Computed values

Formula & Space group & Case & Method & Remark & Result \\
\hline
Eu5V3O7S6 & Pmmn & - & DFT-r2SCAN & - & calculated electronic band gap 0.00 eV \\
cubic Pu$_2$Zr$_2$O$_7$ & Fd$\bar{3}$m & - & DFT-r2SCAN & - & energy above hull (E$_{hull}$) 0.0 meV per atom; atomization energy per atom 7.09 eV/atom; mass density 8.56 g/cc; spin-orbit-corrected formation energy per atom -3.632 eV/atom \\
tetragonal BiSc$_2$O$_2$ & I4/mmm & (102) surface & r2SCAN+rVV10 & - & electron work function 3.69 eV \\
orthorhombic CuCoPtS$_4$ & Imma & - & DFT-r2SCAN & - & energy above hull (E$_{hull}$) 0.0 meV per atom; atomization energy per atom 4.25 eV/atom; mass density 6.47 g/cc; spin-orbit-corrected formation energy per atom -0.517 eV/atom \\
MnFe4Ga & P-1 & - & r2SCAN+DMFT at 600 K with a fixed double counting & - & magnetic-ion PDOS normalized to the total DOS at the poorer DMFT gap edge (0 when the gap is absent or determined by a wide band) 0.00 %; mean long-time local moment on manganese in dynamical mean-field theory 2.62 μ_B \\
Rb2TiV2O8 & P4bm & - & DFT-r2SCAN & - & shear modulus G 19 GPa; elastic modulus 49 GPa \\
monoclinic KPb$_2$YBr$_8$ & P2/m & - & r2SCAN+rVV10 & - & volume 35.8 Å³/atom \\
orthorhombic V$_3$MoB$_4$ & Pmm2 & - & DFT-r2SCAN & - & compression modulus 298 GPa \\
triclinic C$_9$H$_7$Cl$_2$NO & P$\bar{1}$ & - & r2SCAN+rVV10 & - & 2p orbital population per C atom (occupied states) 2.6; centre of gravity of the occupied C 2p states with respect to the top of the valence band -5.47 eV; 1s orbital population per H atom (occupied states) 0.6; centre of gravity of the occupied H 1s states with respect to the top of the valence band -6.46 eV; 2p orbital population per O atom (occupied states) 4.7; centre of gravity of the occupied O 2p states with respect to the top of the valence band -4.99 eV \\
La3InSe2 & Immm & - & r2SCAN+rVV10 & - & avg. Bader vol. (La) 24.6 Å3; avg. Bader vol. (In) 41.5 Å3; avg. Bader vol. (Se) 33.7 Å3 \\
cubic Li$_4$Cl$_3$Br & Pm$\bar{3}$m & -1.2% biaxial strain in the (001) plane & DFT-r2SCAN & - & volume 17.5 Å³/atom \\
monoclinic LaAlTe$_2$ & Pm & - & r2SCAN + spin-orbit coupling & The undoped crystal's own electrons and holes change the coefficient by 10 μV/K or more up to 10¹⁸ per cm³ at 600 K and up to 10¹⁹ at 900 K, and the second set's often at heavier doping and lower temperature too. Those values hang on the gap, and on giving electrons and holes the same relaxation time. r2SCAN usually makes a gap too narrow. HSE06 gives these bands a gap of 0.56 eV & σ$_3$/τ (undoped, 300 K) 6.9e-05 ×10¹⁸ per Ω m s; σ$_3$/τ (undoped, 600 K) 0.017 ×10¹⁸ per Ω m s; σ$_3$/τ (undoped, 900 K) 0.15 ×10¹⁸ per Ω m s \\
tetragonal Al$_2$MoO$_6$ & P4$_2$/mnm & (101) surface, O-terminated, with Al, O, O and Mo beneath & DFT-r2SCAN & - & surface relaxation Δz of the outer O atoms (relative to the slab center, outward positive) 0.02 Å \\
Co(IO3)2 & P21 & at 300 K & DFT-r2SCAN & - & cubic anharmonic force as a percentage of the harmonic force at classical thermal displacements 17; percentage share of four-phonon interactions in the scattering of heat-conducting phonons 9; tunnelling contribution as a percentage of thermal conductivity 13 \\
Pnma YF3(010) on Fm-3m GeTe(100) & - & - & r2SCAN+rVV10 & - & W$_{sep}$ 0.284 J/m^2; shortest nearest-neighbour distance across the interface 2.96 Å; interface dipole -0.126 eV \\
inverse spinel magnesium indium oxide & P4$_1$22 & - & DFT-r2SCAN & - & Mg RMS displacement per axis at 298 K 0.074 Å; In RMS displacement per axis at 298 K 0.068 Å; O RMS displacement per axis at 298 K 0.076 Å \\